Calculated properties

According to r²SCAN, Hf2NiIr (P21/m) has a unscreened plasma energy of free electrons of 3.78 eV, a least unscreened plasma energy over polarisations of 3.24 eV, a lowest plasmon of 16.03 eV, a plasmonic quality −ε1/ε2 at 633 nm of 0.10, a sunlight absorbed by an opaque piece of 41 % and a daylight through a 10 nm film of 23 %.
According to r²SCAN, Cd3Ho2Pt2 (No. 65) has a bulk modulus of 78 GPa.
At the SevenNet-l3i5 (machine-learned potential) level, AuCuSn8 (No. 21) (under biaxial strain of +1.6% in the (010) plane, other dimensions fixed) shows an energy relative to the unstrained cell of 3.732 meV/atom and a mean in-plane stress, positive in tension of 1.397 GPa.
According to r²SCAN, RbPuNbO6 (C2) has a net magnetic moment of 0.22 μB/atom.
At the r²SCAN level, the (10-17) surface of ilmenite-type ZnTiO3 (R-3) (ending in O over Zn, O and Ti2O2) shows a tensile surface stress averaged over directions of 0.9 N/m.
According to r²SCAN, In3Rh (No. 62) has a theoretical band gap of 0.00 eV.
According to r²SCAN, Au4Ba5Pd (No. 123) has an elastic constant (C11) of 61.3 GPa, an elastic constant (C12) of 24.6 GPa, an elastic constant (C13) of 25.1 GPa, an elastic constant (C33) of 60.2 GPa, an elastic constant (C44) of 12.1 GPa and an elastic constant (C66) of 12.4 GPa.
According to r²SCAN+U+rVV10, Rb2CrSnBr6 (I4/mmm) has a net magnetic moment of 0.00 μB/atom.
According to HSE06, NpI3 (Cmcm) has a theoretical least direct gap of 2.71 eV.
At the PET-OMAD-S (machine-learned potential) level, AlAsTe2 (R3m) shows a volume of 25.3 Å³/atom.
At the HSE06 level, the (110) facet of Mg3Ni4Sc (No. 123) (film thickness 10.9 Å) shows a theoretical band gap of 0.00 eV.
At the r²SCAN+rVV10 level, AgBr6RbY (No. 5) shows a mean electron effective mass of 11.00 m_e.
At the r²SCAN+U+rVV10 level, Cl6CrCsTl2 (No. 14) shows a field gradient Vzz (Cs) of -8.14 ×10²¹ V/m², a field gradient's asymmetry (Cs) of 0.93, a quadrupole coupling size (Cs) of 0.675 MHz, a highest NQR line (Cs) of 0.131 MHz, a field gradient Vzz (Tl) of -3.58 ×10²¹ V/m² and a field gradient's asymmetry (Tl) of 0.99.
According to r²SCAN+rVV10, Cs2PaUSe4 (P2/m) has a volume of 32.7 Å³/atom.
At the r²SCAN + SOC level, mobile electrons in Bi2BrHoO4 (No. 123) shows a Seebeck coefficient at 900 K (doping 1e+18 per cm³) of -487 μV/K, a Seebeck coefficient at 900 K (doping 1e+19 per cm³) of -292 μV/K and a Seebeck coefficient at 900 K (doping 1e+20 per cm³) of -122 μV/K.
According to r²SCAN, Al9Co3Sc2 (No. 15) has a net magnetic moment of 0.00 μB/atom.
According to r²SCAN, AuCa6Zn5 (No. 65) has a reflectance (450 nm) of 50 %, a reflectance (550 nm) of 49 %, a reflectance (633 nm) of 59 % and a reflectance (650 nm) of 65 %.
According to r²SCAN+rVV10, CrMo2S2Se4 (No. 7) (evaluated at temperature T = 300 K) (remark: metallic, and in good metals electrons carry most of the heat; the lattice part leaves out scattering by electrons, so may be too high) has a lattice thermal conductivity (a) of 1.6 W/(m K), a lattice thermal conductivity (b) of 48 W/(m K) and a lattice thermal conductivity (c) of 45 W/(m K).
At the r²SCAN level, pyrochlore In2O7Pt2 shows a mean phonon frequency (Pt) of 213 cm-1, a mean phonon frequency (In) of 154 cm-1 and a mean phonon frequency (O) of 505 cm-1.
At the r²SCAN level, Sc3S2 (R-3m) shows a states at the Fermi level per eV per atom of its element (Sc 3d) of 0.77 and a states at the Fermi level per eV per atom of its element (S 3p) of 0.053.
According to r²SCAN, TlCeP2S6 (P21/c) has a mean Bader basin volume (Tl) of 31.4 Å³, a mean Bader basin volume (Ce) of 20.4 Å³, a mean Bader basin volume (P) of 10.6 Å³ and a mean Bader basin volume (S) of 28.9 Å³.
At the r²SCAN level, F2Sr (No. 189) (evaluated at temperature T = 300 K) shows a frequency below which heat is carried (50%) of 63 cm-1 and a frequency below which heat is carried (90%) of 249 cm-1.
According to r²SCAN, Ge3MgSr (No. 63) has a nearest neighbours (Ge–Ge) of 2.46 Å, a nearest neighbours (Mg–Ge) of 2.71 Å and a nearest neighbours (Sr–Ge) of 3.30 Å.
According to HSE06, SnGe7Si4 (P1) has a theoretical band gap of 0.88 eV.
According to LDA (VWN), BaMgTe2 (No. 123) has a theoretical band gap of 0.00 eV.
At the vdW-DF2 level, BCo6Hf2 (No. 225) shows a formation energy of -0.42 eV/atom.
According to r²SCAN, Ca3Cd2 (No. 71) has a formation energy of -0.28 eV/atom.
According to PBEsol, AsCa4OP (No. 107) has a static dielectric constant of 26.9.
At the r²SCAN level, YSb3O9 (Cmcm) shows a field gradient Vzz (Y) of -16.3 ×10²¹ V/m² and a field gradient's asymmetry (Y) of 0.82.
According to vdW-DF3-opt1, Br2La (No. 160) ((0001) in-plane biaxial strain of -1.2%) (remark: doubtful: the average over energy may be far from the value at the Fermi level itself, and can even change the other way) has a density of states within about 0.2 eV of the Fermi level of 1.442 states/eV per atom.
At the r²SCAN level, C2TaTi3 (No. 166) shows a volume of 13.4 Å³/atom.
According to r²SCAN+rVV10 shifted to the HSE06 gap, Ba2(CN2)Br2 (C2/m) has an onset of direct absorption at 1 per μm of 5.25 eV, a theoretical onset above band gap of 0.20 eV, an onset of direct absorption at 10 per μm of 5.36 eV, a direct absorption at 589 nm of 0.00 per μm and an efficiency of an ideal solar cell 0.5 μm thick by direct absorption of 0.0 %.